Computed values

When CoTb7I12 (R-3, No. 148) is calculated with r2SCAN+rVV10, the bulk over shear modulus is 1.50, the longitudinal sound speed is 2.59 km/s, the transverse sound speed is 1.54 km/s, the mean sound speed is 1.70 km/s, the Debye temperature is 153 K and the minimum lattice thermal conductivity is 0.29 W/(m K). When Sc2MgSn3 (C2/c) is calculated with r²SCAN (remark: metallic, and in good metals electrons carry most of the heat), the bulk over shear modulus is 2.15, the longitudinal sound speed is 4.35 km/s, the transverse sound speed is 2.33 km/s, the mean sound speed is 2.61 km/s, the Debye temperature is 273 K and the minimum lattice thermal conductivity is 0.62 W/(m K). We ran r²SCAN on SnNi2Ti2 (P42/mnm, No. 136) and found that its resistivity times mean free path along worst axis is 34.7 ×10⁻¹⁶ Ω m². When MoSi3C4 (Cm) is calculated with r2SCAN+D3(BJ)-ATM, the formation energy is 0.06 eV per atom. We ran r2SCAN+rVV10 on CrIn2Te4 (P-3m1, No. 164) and found that its volume is 32.9 Å³ per atom. We ran r²SCAN on TiZr2Pb3O9 (Cm, No. 8) and found that its elastic constant (C46) is 11.7 GPa. We ran r2SCAN+U+rVV10 on CoNi2Cl6 (C2/m, No. 12) and found that its hole mass (along b) is 1.6 m_e and its hole mass (at 25° from [101]) is 2.5 m_e. We ran GGA-PBEsol on LiRbI2O6 (Pm, No. 6) and found that its static dielectric constant is 6.4. When Cr2AlBa2F11 (P32, No. 145) is calculated with r2SCAN+U shifted to the HSE06 gap, the refractive index at long wavelengths is 1.51, the electronic permittivity is 2.27, the refractive index at 589 nm is 1.51, the birefringence at long wavelengths is 0.003, the birefringence at 589 nm is 0.003 and the Abbe number is 86. We ran r²SCAN on Al2YLa2 (P4/mbm, No. 127) and found that its states at the Fermi level is 1.05 per eV per atom. When RhRuBa2Ge2 (P-4m2, No. 115) is calculated with r²SCAN (remark: doubtful: it relaxed to a cell whose proportions differ from the given one's by over 8%), the volume is 29.3 Å³ per atom. When Pd2Rh3La (P6/mmm, No. 191) is calculated with r²SCAN, the absorption of a small sphere in water (400 to 700 nm) is 15 μm²/μm³ and the absorption of a small sphere in water (700 to 1350 nm) is 3.8 μm²/μm³. When arcanite (K2SO4) is calculated with r²SCAN, the bulk modulus is 35 GPa. We ran r2SCAN+rVV10 on V4AgTe8 (F-43m, No. 216) and found that its net magnetic moment is 0.54 μB per atom. When ordered Hf0.5Ti0.5N (P4/mmm, No. 123) is calculated with r²SCAN, the states at the Fermi level is 0.40 per eV per atom. We ran r²SCAN on ScBi3O6 (R-3, No. 148) and found that its elastic constant (C11) is 120 GPa, its elastic constant (C12) is 45.4 GPa, its elastic constant (C13) is 54.0 GPa, its elastic constant (C33) is 118 GPa, its elastic constant (C44) is 37.0 GPa and its elastic constant (C14) is -2.6 GPa.